## monoclinic CaO3V (C2/m), (021) facet, top layer 2 O, then O
r2SCAN results
outer atoms move out from slab middle (O): -0.16 Å

## monoclinic MgBr2·6H2O (C2/m)
HSE06 results
calculated band gap: 5.6 eV